DFT results

Within DFT (r2SCAN), LaRhPd₂Ga₄ (R3̄m) is found to have a La-site Vzz of 6.09 ×10²¹ V/m², a quadrupole asymmetry parameter for lanthanum of 0.00, a La quadrupolar coupling constant CQ (absolute value) of 30.3 MHz, a highest-frequency La NQR line of 6.50 MHz, a Pd-site Vzz of -1.49 ×10²¹ V/m² and a quadrupole asymmetry parameter for palladium of 0.00.
A dysprosium-for-cadmium substitution in MgCdTe₂ (I4̄2d) (in the growth that favours it most) was studied in r2SCAN+rVV10 with HSE06 band edges, where its energy of defect formation with the Fermi level at the gap centre equals 0.99 eV.